1. monoclinic AgBO2 in Cc: HSE net magnetic moment 0.00 μB per formula unit
2. tetragonal V2N in P4_2/mnm: r²SCAN (remark: the magnetic order is undecided) total magnetic moment per formula unit 0.00 μB
3. Sr5FeMo4O15 in P1: r2SCAN+U magnetic moment 0.00 μB per formula unit
4. Tc2OsC in P-6m2: r²SCAN M_tot per f.u. 0.00 μ_B
5. monoclinic Li2AlMoO4 in P2/c: r2SCAN+U total spin moment 0.00 μB per formula unit
6. orthorhombic CuSnP in Cmcm: r2SCAN+rVV10 total magnetic moment per formula unit 0.00 μB
7. hexagonal U3Ru2RhSn3 in P-6: OFR2 (remark: another spin order may be lower) net magnetic moment 5.03 μB/formula unit
8. Ba3Cu2Al2F16 in P21: r²SCAN total magnetic moment 0.00 μB/formula unit